Within HISS, PbHgSeTe (space group Cm, #8) is found to have a calculated Eg of 0.80 eV.
Cs2OsBr6 (space group Fm-3m, #225) was studied in HSE06, where its calculated Eg equals 1.41 eV.
Ba3B6O11F2 (space group P2_1, #4) was studied in HSE06, where its calculated Eg equals 7.08 eV.
Within HSE06, LiAuI4 (space group P21/c) is found to have a calculated Eg of 1.17 eV.
Within r2SCANh, alpha-magnesium pyrovanadate (ε_[010] = -3%, uniaxial) is found to have a calculated Eg of 4.54 eV.
LuAt3 (space group Cmcm, #63) (with the lattice vectors of LaAt3) was studied in DD-r2SCANH, where its calculated Eg equals 2.56 eV.
ThNI (space group P4/nmm) was studied in HSE06, where its calculated Eg equals 3.73 eV.
Cs2Ni3Se4 (space group Fmmm) was studied in BEEF-vdW, where its calculated Eg equals 0.61 eV.
Within r2SCAN+U, SrAg24Ni7F48 (space group P-1, #2) is found to have a calculated Eg of 0.12 eV.
Within GW (G0W0 from r2SCAN), Zn2SeS (space group P-4m2) is found to have a calculated Eg of 3.09 eV.
Within PBE0, Al3Ga2N3As2 (space group C2) is found to have a calculated Eg of 2.69 eV.
Pt2ScInTe5 (space group Pm, #6) (NM calculation) was studied in r2SCAN+rVV10, where its calculated Eg equals 0.00 eV.
Within HSE06, Ba2Al3GaO8 (space group P3, #143) is found to have a calculated Eg of 5.41 eV.
Within PBEsol, ZrNbTi2Si4 (space group Pmmm, #47) is found to have a calculated Eg of 0.00 eV.
Zr3Ni4Bi2Sb2 (space group I-42m) was studied in HSE06, where its calculated Eg equals 0.60 eV.
ZnTlGaSe2Te2 (space group C2) was studied in TASK, where its calculated Eg equals 0.79 eV.
Within HSE06, Ir4Cu3 (space group R3) (at 5 GPa) is found to have a calculated Eg of 0.00 eV.
Within HSE06, CsPdBr3(110) (space group C2/c, #15) (6.3 Å thick layer) is found to have a calculated Eg of 2.44 eV.
Ba2SnS4 (space group Pna2_1, #33) was studied in r2SCAN+rVV10, where its calculated Eg equals 2.89 eV.
Within HSE06, Rb7DyFe6O2(PO4)8 (space group P-1, #2) (remark: 4f levels left out) is found to have a calculated Eg of 3.72 eV.
Within TPSS, Al3NP2 (space group P3m1, #156) (-1% biaxial strain parallel to (0001)) is found to have a calculated Eg of 0.25 eV.
Mg3RhCu2 (space group P4/mmm) was studied in optB88-vdW, where its calculated Eg equals 0.00 eV.
Within HSE06, a random alloy of Sb2S2.688Se0.312 (space group Pnma) is found to have a calculated Eg of 1.77 eV.
CoCu2 (space group C2/m) was studied in PBEsol, where its calculated Eg equals 0.00 eV.